Calculated properties

We ran PBEsol on Ca3Ni7SiGe (space group R3m) and found that its cell volume (hexagonal axes, Z = 3) is 523.7 Å³.
We ran r2SCAN on HfNb2Al4 (space group I4/mmm) and found that its cell volume is 242.6 Å³ and its number of atoms in the cell is 14.
We ran r2SCAN+rVV10 on GeSe (space group Pmmn) and found that its cell volume (Z = 10) is 530.8 Å³.
When HfS3 (hafnium trisulfide) (space group P21/m) is calculated with r2SCAN+rVV10, the cell volume is 162.7 Å³ and the number of formula units Z is 2.
When Li2CdGeTe4 (space group I-42m) is calculated with r2SCAN+rVV10, the cell volume is 488.5 Å³ and the number of formula units Z is 2.
We ran PBE on AlWTi (space group P-6m2) and found that its cell volume (3 atoms) is 48.06 Å³ and its volume per atom is 16.02 Å³.
We ran PBEsol on GaPd2Mg (space group P4/mmm) and found that its cell volume is 59.69 Å³ and its number of formula units Z is 1.
We ran HSE06 on Cs2TeCl4Br2 (space group I4/mmm) and found that its cell volume is 652.5 Å³ and its number of formula units Z is 2.
When Zr2LuN2 (space group P-3m1) is calculated with r2SCAN, the cell volume (5 atoms) is 75.25 Å³.
When BaThO3 (barium thorate) (space group Pnma) is calculated with r2SCAN, the cell volume is 365.6 Å³ and the number of formula units Z is 4.
When RhTi2C (space group P63/mmc) is calculated with PBEsol, the cell volume is 99.01 Å³ and the number of formula units Z is 2.
We ran r2SCAN on wurtzite InP (space group P63mc) and found that its cell volume is 103.0 Å³ and its number of formula units Z is 2.
When Bi2Y2Te3 (space group R-3m) is calculated with r2SCAN+D4, the cell volume (hexagonal axes, 21 atoms) is 745.7 Å³.
We ran PBEsol on Al16Sr7LiSi16O64 (space group P1) and found that its cell volume (Z = 1) is 1419 Å³ and its volume per atom is 13.64 Å³.
We ran r2SCANh+SOC on InTl3Sc4Se8 (space group R-3m) and found that its cell volume (hexagonal axes, Z = 3) is 1244 Å³.
We ran PBEsol on MgKHBr2 (space group Pmmm) and found that its cell volume (5 atoms) is 113.9 Å³.
We ran r2SCAN on Cu2ZrP2 (space group P-3m1) and found that its cell volume is 77.00 Å³ and its number of formula units Z is 1.
We ran r2SCAN+U on Na2CuPt2O6 (space group C2/m) and found that its cell volume is 263.8 Å³, its number of atoms in the cell is 22 and its volume per atom is 11.99 Å³.
When Hf3Ca2O8 (space group C2/m) is calculated with r2SCAN, the cell volume is 366.1 Å³ and the number of atoms in the cell is 26.
When NaSr2LuHfO6 (space group Cc) is calculated with r2SCAN, the cell volume is 654.3 Å³, the number of atoms in the cell is 44 and the volume per atom is 14.87 Å³.
When ReO3-type tungsten(VI) oxide is calculated with PET-OMAD-S (machine-learned potential), the cell volume (Z = 1) is 55.13 Å³.
When PtNi2Cu3 (space group R-3m) is calculated with r2SCAN+rVV10, the cell volume (hexagonal axes) is 423.3 Å³, the number of atoms in the cell is 36 and the volume per atom is 11.76 Å³.
We ran PET-OMat-S (machine-learned potential) on Ni3PdCo2Fe2 (space group Pmm2) and found that its cell volume is 92.86 Å³ and its number of formula units Z is 1.
We ran HSE06+D3 on Ge2TeSe (space group R-3m) and found that its cell volume (hexagonal axes) is 277.8 Å³ and its number of formula units Z is 3.
We ran PBE on InScSe3 (space group R-3c) and found that its cell volume (hexagonal axes, 30 atoms) is 793.1 Å³.
When ZnPtSi2 (space group P-3m1) is calculated with PBEsol, the cell volume (4 atoms) is 65.80 Å³ and the volume per atom is 16.45 Å³.
We ran LDA on ordered Ba1.5Sr0.5N2Cl (space group P1) and found that its cell volume is 210.8 Å³ and its number of atoms in the cell is 10.
When Al2IrLa (space group R3m) is calculated with PBEsol, the cell volume (hexagonal axes, Z = 3) is 256.9 Å³ and the volume per atom is 21.41 Å³.
When ZnTe (zinc telluride) (space group P3m1) is calculated with HSE06, the cell volume (Z = 10) is 580.3 Å³ and the volume per atom is 29.02 Å³.
We ran r2SCAN on Ti5CN4 (space group R-3m) and found that its cell volume (hexagonal axes, 30 atoms) is 288.3 Å³ and its volume per atom is 9.610 Å³.
We ran HSE06 on NaCl-type rubidium hydride and found that its cell volume is 218.4 Å³ and its number of formula units Z is 4.
When hcp platinum is calculated with rev-vdW-DF2, the cell volume (2 atoms) is 31.02 Å³.